First-principles data

With r²SCAN+rVV10, we obtain for C10H6N6O3 [P-1] a nearest neighbours (C–H) of 1.08 Å, a nearest neighbours (N–N) of 1.12 Å, a nearest neighbours (O–N) of 1.23 Å, a nearest neighbours (C–O) of 1.24 Å and a nearest neighbours (C–N) of 1.31 Å.
Calculations on the chromium zirconium tantalum oxide CrZrTaO6 [P42nm] with r²SCAN+U yield a rms displacement along one axis at 0 K (Cr) of 0.036 Å, a rms displacement along one axis at 0 K (Zr) of 0.035 Å, a rms displacement along one axis at 0 K (Ta) of 0.028 Å and a rms displacement along one axis at 0 K (O) of 0.053 Å.
With r²SCAN with spin–orbit coupling, we obtain for BiScSe3 [R3m] (remark: The undoped crystal's own electrons and holes change the coefficient by 10 μV/K or more up to 10¹⁸ per cm³ at 600 K and up to 10¹⁹ at 900 K, and the second set's often at heavier doping and lower temperature too. Those values hang on the gap, and on giving electrons and holes the same relaxation time. r2SCAN usually makes a gap too narrow. HSE06 gives these bands a gap of 0.65 eV) a undoped Seebeck coefficient (a, 300 K) of -180 μV/K, a undoped Seebeck coefficient (a, 900 K) of -38 μV/K, a undoped Seebeck coefficient (c, 300 K) of 453 μV/K, a undoped Seebeck coefficient (c, 600 K) of 362 μV/K and a undoped Seebeck coefficient (c, 900 K) of 331 μV/K.
With r²SCAN, we obtain for the Sr-Pd-Cu compound Sr2Pd3Cu [P63/mmc] a volume of 19.9 Å³ per atom.
With r²SCAN+rVV10, we obtain for K5AuPoO2 [P4/mmm] a hole mass (in the ab plane) of 2.9 m_e and a hole mass (along c) of 3.5 m_e.
Calculations on the tantalum rhodium germanide TaRhGe [F-43m] with r²SCAN yield an elastic constant (C11) of 274 GPa, an elastic constant (C12) of 164 GPa and an elastic constant (C44) of 101 GPa.
With r²SCAN+rVV10, we obtain for the cesium strontium indium iodide Cs3SrIn3I8 [R-3m] an energy above hull of 70 meV/atom, a cohesive energy of 2.85 eV/atom, a density of 4.03 g/cm³ and a formation energy with spin-orbit coupling of -1.240 eV/atom.
Calculations on the (010) facet of Mg-Pd-Ga compound MgPdGa [Pnma] (4.2 Å film) with r²SCAN+SOC yield a work function of 4.10 eV.
With PBEsol+DMFT at 600 K with a fixed double counting, we obtain for LuCrCoSi2 [P4/nmm] (double counting: fixed, bands: pbesol, kelvin: 600) a magnetic ions' share of the states at the poorer edge of the gap by DMFT, taken as 0 if there is no gap or a wide band sets it of 0.00 %.
Calculations on the Nb-Co-Al-Bi compound Nb2Co2AlBi [I-42d] with r²SCAN yield a rms displacement at 298 K (Nb, c) of 0.060 Å, a rms displacement at 298 K (Nb, perpendicular to c) of 0.061 Å, a rms displacement at 298 K (Co, c) of 0.063 Å, a rms displacement at 298 K (Co, perpendicular to c) of 0.062 Å, a rms displacement at 298 K (Al, c) of 0.067 Å and a rms displacement at 298 K (Al, perpendicular to c) of 0.072 Å.
Calculations on SbNO [I212121] (-4.5% uniaxial strain along [001], other dimensions held) with GGA-PBEsol yield a calculated band gap of 1.01 eV.
With SevenNet-0 (machine-learned potential), we obtain for Hf2CuH2 [I4/mmm] (remark: doubtful: it relaxed to a cell whose proportions differ from the given one's by over 8%) a formation energy of -0.35 eV per atom.
With r²SCAN+U, we obtain for V3O2F6 [P-1] an electrons per atom (filled shells, V 3d) of 2.9, a band centre from the valence band top (filled shells, V 3d) of -2.90 eV, an electrons per atom (filled shells, O 2p) of 4.8, a band centre from the valence band top (filled shells, O 2p) of -3.86 eV, an electrons per atom (filled shells, F 2p) of 5.6 and a band centre from the valence band top (filled shells, F 2p) of -5.36 eV.
With r²SCAN+rVV10 shifted to the HSE06 gap, we obtain for C12H11N3O7 [P-1] a refractive index at 589 nm (at 23° from a) of 1.69, a refractive index at 589 nm (nearly perpendicular to the ac plane) of 1.82 and a refractive index at 589 nm (at 22° from c) of 2.18.
Calculations on an As_La center in a-La40O60 (at.%) (mean over sites, Fermi level at the valence band's top, against black As and double hcp La) with r²SCAN (remark: the same calculation in HSE06 failed its lab check; a learned potential made the glass) yield a formation energy (charge +2) of 1.92 eV, a formation energy (charge +1) of 4.39 eV, a formation energy (charge 0) of 4.84 eV and a formation energy (charge -1) of 7.86 eV.
Calculations on a Schottky pair in CaO (calcia) with RPA+ on HSE06's orbitals (remark: not checked against measurements) yield a formation energy (far apart and fully charged) of 6.32 eV.